r²SCAN predicts that hexagonal close-packed Re has an ε2^inter(3 eV) of 22 and an ε2^inter(5 eV) of 21. r²SCAN predicts that S_P at the Au(001)/InP(001) interface (sheet concentration of 1.43×10¹⁴ atoms/cm²) (remark: the reference site may not be converged; a lone dopant may differ; an idealized interface; this method failed its lab check on Si and Ge) has a segregation energy E_seg from the InP interior of -0.80 eV. r2SCAN + SOC gives C26H20MnN10O4S2 in P-1 a spin magnetization μ₀M of 0.09 T. r2SCAN+rVV10 predicts that C10H9F3N2O in P2_1 has a distance to the convex hull of 319 meV per atom, a cohesive energy Ec of 4.90 eV per atom and a ρ of 1.65 g cm⁻³. r²SCAN gives LaCaN4 in C2 a reflectance (λ = 450 nm) of 34 %, a reflectance (λ = 550 nm) of 61 %, a reflectance (λ = 633 nm) of 64 % and a reflectance (λ = 650 nm) of 64 %. r²SCAN gives MgTi2O5 in Cmcm (at 600 K) an upper cut-off frequency enclosing 50% of the integrated spectral thermal conductivity κ(ω) of 102 1/cm and an upper cut-off frequency enclosing 90% of the integrated spectral thermal conductivity κ(ω) of 651 1/cm. GGA-PBEsol gives Nb substituting for V (site 2 of 2) in SrTa2V2O11 in Cm (1 in 4) a theoretical maximum bandgap in the neighbourhood of the Fermi energy of 2.812 eV and a theoretical E_gap (HOMO-LUMO) of 2.812 eV. r2SCAN with HSE06 band edges gives Si on B's site in CaSi(BO3)2 in R-3 (in the growth that favours it most) a defect formation energy at the valence band maximum (q = +1) of -2.86 eV, a defect formation energy at the valence band maximum (q = 0) of 3.15 eV and a defect formation energy at the valence band maximum (q = -1) of 8.82 eV.